DFT results

AM05 run on rhombohedral Al1 Ba1 Zn2 in R-3m, no. 166 finished: cell volume (hexagonal axes) = 293.1 Å³, number of formula units Z = 3, volume per atom = 24.43 Å³
PBEsol run on hexagonal N3 Ta2 V1 in P-6, no. 174 finished: cell volume = 62.94 Å³, number of formula units Z = 1
r²SCAN run on orthorhombic Bi1 Gd4 Ni2 Si2 in Pnma, no. 62 finished: cell volume = 804.6 Å³, number of formula units Z = 4
LAK run on A15 V3Si in Pm-3n finished: cell volume (Z = 2) = 106.2 Å³, volume per atom = 13.27 Å³
HSE06+D3 run on orthorhombic Lu1 Ni1 in Pnma, no. 62 finished: cell volume (8 atoms) = 141.8 Å³
PBEsol run on trigonal C2 N1 Zr3 in P-31m, no. 162 finished: cell volume = 149.0 Å³, number of atoms in the cell = 12
PBEsol run on monoclinic Cd1 Mg1 S2 Se2 Zn2 in C2, no. 5 finished: cell volume (16 atoms) = 366.4 Å³
r2SCAN+rVV10 run on trigonal Mo2 S3 Se3 Sn1 in P3m1, no. 156 finished: cell volume (Z = 1) = 188.6 Å³
mBEEF run on Hg4SSeTe2 in Amm2 finished: cell volume = 501.3 Å³, number of formula units Z = 2
PBEsol run on tetragonal ordered Cd0.25Zn0.75O in P-4m2, no. 115 finished: cell volume (8 atoms) = 101.8 Å³, volume per atom = 12.72 Å³
HSE06 run on rhombohedral O1 Ta1 in R-3m, no. 166 finished: cell volume (hexagonal axes, 6 atoms) = 65.30 Å³
PET-MAD-S 1.6 (machine-learned potential) run on monoclinic Hf2 Si4 Ti1 Zr1 in Pm, no. 6 finished: cell volume (8 atoms) = 133.0 Å³, volume per atom = 16.63 Å³